Simulation summary

| Crystal | Space group | Method | Result |
|---|---|---|---|
| Ti6CoZn5 | Immm | r²SCAN | n(Ti 3d) per atom summed over filled states 3.2; occupied Ti 3d band center relative to the Fermi level -1.49 eV; n(Co 3d) per atom summed over filled states 7.7; occupied Co 3d band center relative to the Fermi level -2.37 eV; n(Zn 3d) per atom summed over filled states 9.9; occupied Zn 3d band center relative to the Fermi level -7.32 eV |
| Rh2CuSb (rhodium copper antimonide) | I4/mmm | r²SCAN | n(Sb 5p) per atom summed over filled states 3.2; occupied Sb 5p band center relative to the Fermi level -5.24 eV |
| CaFeNbO6Sr | F-43m | r²SCAN+U | n(Fe 3d) per atom summed over filled states 5.6; mean energy of the filled iron 3d states measured from the valence band edge -5.40 eV; n(Nb 4d) per atom summed over filled states 2.6; mean energy of the filled niobium 4d states measured from the valence band edge -3.95 eV; n(O 2p) per atom summed over filled states 5.1; mean energy of the filled oxygen 2p states measured from the valence band edge -2.36 eV |
| Rb3Cu2PdF9 | C2 | r²SCAN+U | n(F 2p) per atom summed over filled states 5.7; mean energy of the filled fluorine 2p states measured from the valence band edge -3.52 eV |
| MgAl2O4 | R3m | r²SCAN | n(Al 3p) per atom summed over filled states 0.7; mean energy of the filled aluminum 3p states measured from the valence band edge -3.80 eV; n(O 2p) per atom summed over filled states 5.3; mean energy of the filled oxygen 2p states measured from the valence band edge -2.66 eV |
| CaY2Ag3 | P-3m1 | r²SCAN | n(Y 4d) per atom summed over filled states 2.2; occupied Y 4d band center relative to the Fermi level -1.75 eV; n(Ag 4d) per atom summed over filled states 9.8; occupied Ag 4d band center relative to the Fermi level -5.13 eV |
| Ni-Au-Zn compound NiAuZn | Cm | r²SCAN | n(Ni 3d) per atom summed over filled states 9.0; occupied Ni 3d band center relative to the Fermi level -1.35 eV; n(Au 5d) per atom summed over filled states 9.7; occupied Au 5d band center relative to the Fermi level -5.07 eV; n(Zn 3d) per atom summed over filled states 10; occupied Zn 3d band center relative to the Fermi level -7.53 eV |
| BrF2GaO6Pb2Se2 | P21 | r²SCAN | n(Pb 6s) per atom summed over filled states 1.9; mean energy of the filled lead 6s states measured from the valence band edge -5.59 eV; n(Pb 6p) per atom summed over filled states 0.9; mean energy of the filled lead 6p states measured from the valence band edge -2.95 eV; n(Ga 4s) per atom summed over filled states 0.5; mean energy of the filled gallium 4s states measured from the valence band edge -7.02 eV |
| BaO6PdSe | P312 | r²SCAN | n(O 2p) per atom summed over filled states 4.9; mean energy of the filled oxygen 2p states measured from the valence band edge -2.93 eV |
| Ca3Au5Zn6 | Pmmn | r²SCAN | n(Au 5d) per atom summed over filled states 9.8; occupied Au 5d band center relative to the Fermi level -4.98 eV; n(Zn 3d) per atom summed over filled states 10; occupied Zn 3d band center relative to the Fermi level -7.56 eV |
| Y-Ru-Au compound Y2RuAu | P4/mmm | r²SCAN | n(Y 4d) per atom summed over filled states 2.1; occupied Y 4d band center relative to the Fermi level -2.35 eV; n(Ru 4d) per atom summed over filled states 7.5; occupied Ru 4d band center relative to the Fermi level -1.89 eV; n(Au 5d) per atom summed over filled states 9.6; occupied Au 5d band center relative to the Fermi level -5.11 eV |
| Ca3Y3Ge4 (calcium yttrium germanide) | Amm2 | r²SCAN | n(Y 4d) per atom summed over filled states 2.1; occupied Y 4d band center relative to the Fermi level -1.58 eV; n(Ge 4s) per atom summed over filled states 1.5; occupied Ge 4s band center relative to the Fermi level -8.25 eV; n(Ge 4p) per atom summed over filled states 3.5; occupied Ge 4p band center relative to the Fermi level -2.07 eV |
| BaO12Sc2Se4 | P-1 | r²SCAN | n(Ba 5p) per atom summed over filled states 6.0; mean energy of the filled barium 5p states measured from the valence band edge -10.71 eV; n(Sc 3d) per atom summed over filled states 1.2; mean energy of the filled scandium 3d states measured from the valence band edge -3.16 eV; n(Se 4p) per atom summed over filled states 2.1; mean energy of the filled selenium 4p states measured from the valence band edge -4.76 eV |
| Mo-Mn-Pd compound MoMn2Pd9 | P4/mmm | r²SCAN | n(Mo 4d) per atom summed over filled states 5.0; occupied Mo 4d band center relative to the Fermi level -3.12 eV; n(Mn 3d) per atom summed over filled states 5.4; occupied Mn 3d band center relative to the Fermi level -2.95 eV; n(Pd 4d) per atom summed over filled states 9.3; occupied Pd 4d band center relative to the Fermi level -2.92 eV |
| Th-Mg-Zn compound ThMgZn4 | P6/mmm | r²SCAN | n(Th 6d) per atom summed over filled states 3.9; occupied Th 6d band center relative to the Fermi level -1.75 eV; n(Th 5f) per atom summed over filled states 0.4; occupied Th 5f band center relative to the Fermi level -1.34 eV; n(Zn 3d) per atom summed over filled states 10; occupied Zn 3d band center relative to the Fermi level -7.34 eV |
| YbMgNiH4 (ytterbium magnesium nickel hydride) | P213 | r²SCAN | n(Yb 5d) per atom summed over filled states 1.8; mean energy of the filled ytterbium 5d states measured from the valence band edge -4.81 eV; n(Yb 4f) per atom summed over filled states 13.9; mean energy of the filled ytterbium 4f states measured from the valence band edge -0.09 eV; n(Ni 3d) per atom summed over filled states 9.1; mean energy of the filled nickel 3d states measured from the valence band edge -2.70 eV |
| C11H14ClNO2 | P21 | r²SCAN+rVV10 | n(N 2p) per atom summed over filled states 3.6; mean energy of the filled nitrogen 2p states measured from the valence band edge -4.71 eV; n(Cl 3p) per atom summed over filled states 5.1; mean energy of the filled chlorine 3p states measured from the valence band edge -2.93 eV |
| Ni2ZnGe (nickel zinc germanide) | Fm-3m | r²SCAN | n(Ge 4p) per atom summed over filled states 3.5; occupied Ge 4p band center relative to the Fermi level -4.87 eV |
| Ba-Sn compound Ba5Sn2 | C2/c | r²SCAN | n(Ba 5p) per atom summed over filled states 6.0; occupied Ba 5p band center relative to the Fermi level -14.71 eV; n(Sn 5s) per atom summed over filled states 1.8; occupied Sn 5s band center relative to the Fermi level -6.79 eV; n(Sn 5p) per atom summed over filled states 4.4; occupied Sn 5p band center relative to the Fermi level -1.41 eV |
| Ca3Al2As4 (calcium aluminum arsenide) | Pnnm | r²SCAN | n(Al 3p) per atom summed over filled states 1.9; n(As 4s) per atom summed over filled states 1.6; mean energy of the filled arsenic 4s states measured from the valence band edge -10.40 eV; n(As 4p) per atom summed over filled states 4.5; mean energy of the filled arsenic 4p states measured from the valence band edge -2.13 eV |
| O8S2TlY | P-3m1 | r²SCAN | n(Tl 6s) per atom summed over filled states 2.0; mean energy of the filled thallium 6s states measured from the valence band edge -1.77 eV; n(Tl 6p) per atom summed over filled states 0.4; mean energy of the filled thallium 6p states measured from the valence band edge -3.06 eV; n(Y 4d) per atom summed over filled states 1.2; mean energy of the filled yttrium 4d states measured from the valence band edge -4.19 eV |
| GeNSnY4 | Cmcm | r²SCAN | n(Y 4d) per atom summed over filled states 1.8; occupied Y 4d band center relative to the Fermi level -2.72 eV; n(Sn 5s) per atom summed over filled states 1.3; occupied Sn 5s band center relative to the Fermi level -7.84 eV; n(Sn 5p) per atom summed over filled states 3.3; occupied Sn 5p band center relative to the Fermi level -2.35 eV |
| Sc5Ru6Si (scandium ruthenium silicide) | Immm | r²SCAN | n(Sc 3d) per atom summed over filled states 1.8; occupied Sc 3d band center relative to the Fermi level -1.94 eV; n(Ru 4d) per atom summed over filled states 7.6; occupied Ru 4d band center relative to the Fermi level -1.81 eV; n(Si 3p) per atom summed over filled states 2.7; occupied Si 3p band center relative to the Fermi level -3.80 eV |
| Sb3Se2 | R-3m | r²SCAN+rVV10 | n(Sb 5s) per atom summed over filled states 1.8; occupied Sb 5s band center relative to the Fermi level -8.73 eV; n(Sb 5p) per atom summed over filled states 2.9; occupied Sb 5p band center relative to the Fermi level -3.27 eV; n(Se 4p) per atom summed over filled states 4.5; occupied Se 4p band center relative to the Fermi level -2.79 eV |
| Zr-Fe-Pd compound Zr2FePd9 | P4/mmm | r²SCAN | n(Zr 4d) per atom summed over filled states 2.8; occupied Zr 4d band center relative to the Fermi level -3.23 eV; n(Fe 3d) per atom summed over filled states 6.3; occupied Fe 3d band center relative to the Fermi level -4.23 eV; n(Pd 4d) per atom summed over filled states 9.3; occupied Pd 4d band center relative to the Fermi level -3.12 eV |
| BTe4Y5 | I4 | r²SCAN+rVV10 | n(Y 4d) per atom summed over filled states 2.1; occupied Y 4d band center relative to the Fermi level -3.08 eV; n(B 2p) per atom summed over filled states 2.7; occupied B 2p band center relative to the Fermi level -1.48 eV; n(Te 5s) per atom summed over filled states 1.6; occupied Te 5s band center relative to the Fermi level -12.58 eV |
| V-Cr-Pd compound VCrPd14 | P4/mmm | r²SCAN | n(V 3d) per atom summed over filled states 3.6; occupied V 3d band center relative to the Fermi level -2.09 eV; n(Cr 3d) per atom summed over filled states 4.8; occupied Cr 3d band center relative to the Fermi level -1.83 eV; n(Pd 4d) per atom summed over filled states 9.3; occupied Pd 4d band center relative to the Fermi level -2.70 eV |
| KMn(HCO2)3 | C2/c | r²SCAN+U | n(K 3p) per atom summed over filled states 6.0; mean energy of the filled potassium 3p states measured from the valence band edge -12.32 eV; n(Mn 3d) per atom summed over filled states 5.2; mean energy of the filled manganese 3d states measured from the valence band edge -2.11 eV; n(H 1s) per atom summed over filled states 0.8; mean energy of the filled hydrogen 1s states measured from the valence band edge -6.56 eV |
| La-Rh-Pd-Sn compound La2RhPd3Sn4 | P-4m2 | r²SCAN | n(La 5d) per atom summed over filled states 2.0; occupied La 5d band center relative to the Fermi level -2.24 eV; n(La 4f) per atom summed over filled states 0.2; occupied La 4f band center relative to the Fermi level -1.71 eV; n(Rh 4d) per atom summed over filled states 8.5; occupied Rh 4d band center relative to the Fermi level -2.25 eV |
| CsHPO3F | P-1 | r²SCAN | n(Cs 5p) per atom summed over filled states 6.0; mean energy of the filled cesium 5p states measured from the valence band edge -5.51 eV; n(H 1s) per atom summed over filled states 0.4; mean energy of the filled hydrogen 1s states measured from the valence band edge -7.68 eV; n(P 3p) per atom summed over filled states 1.1; mean energy of the filled phosphorus 3p states measured from the valence band edge -4.78 eV |
| AtBi2O4Y | P4/mmm | r²SCAN | n(O 2p) per atom summed over filled states 5.0; mean energy of the filled oxygen 2p states measured from the valence band edge -3.38 eV; n(At 6p) per atom summed over filled states 5.4; mean energy of the filled astatine 6p states measured from the valence band edge -1.86 eV |
| Ca-Sc-Bi compound Ca2Sc3Bi4 | P21/c | r²SCAN+rVV10 | n(Sc 3d) per atom summed over filled states 1.8; occupied Sc 3d band center relative to the Fermi level -2.16 eV; n(Bi 6s) per atom summed over filled states 1.7; occupied Bi 6s band center relative to the Fermi level -11.41 eV; n(Bi 6p) per atom summed over filled states 4.3; occupied Bi 6p band center relative to the Fermi level -2.95 eV |